DFT results

Calculations on VO (Cmcm, No. 63) with r2SCAN+U yield a net magnetic moment of 0.00 μB per formula unit.
With r2SCAN, we obtain for Cr2Rb2O7 (P-1, No. 2) a net magnetic moment of 0.00 μB per formula unit.
Calculations on MnCrLi4O6 (C2/c, No. 15) with r2SCAN (remark: another spin order may be lower) yield a net magnetic moment of 5.00 μB per formula unit.
With LDA, we obtain for Ni2In-type NiMnSi (remark: other calculations of this phase find no net moment) a net magnetic moment of 1.88 μB per formula unit.
With r2SCAN+rVV10, we obtain for Al4Ca (I4/mmm, No. 139) a net magnetic moment of 0.00 μB per formula unit.
Calculations on Ta3B7 (P6/m) with PBE yield a net magnetic moment of 0.00 μB per formula unit.
Calculations on TiCoCu2 (Pmmm) with PBEsol yield a net magnetic moment of 0.36 μB per formula unit.
Calculations on RhAuMnHf (F-43m, No. 216) with r2SCAN (remark: another spin order may be lower) yield a net magnetic moment of 4.69 μB per formula unit.
Calculations on Y3PS3 (R3c) with r2SCAN yield a net magnetic moment of 0.00 μB per formula unit.
Calculations on Re6MnFe (Cmcm) with PBEsol yield a net magnetic moment of 0.00 μB per formula unit.
With r2SCAN+rVV10, we obtain for VBiSe4 (P-6m2, No. 187) (remark: another spin order may be lower) a net magnetic moment of 1.04 μB per formula unit.
With PBE, we obtain for PrAuCd (P63/mmc) (remark: another spin order may be lower) a net magnetic moment of 2.4 μB per formula unit.